DFT results

[r2SCAN meta-GGA] La3Ni2Sn7 [Cmmm]: ε_1 at 633 nm = 0.30, imaginary dielectric function ε_2(633 nm) = 20
[r2SCAN meta-GGA] MgCuAl [Imma]: ε_1 at 633 nm = -20, imaginary dielectric function ε_2(633 nm) = 33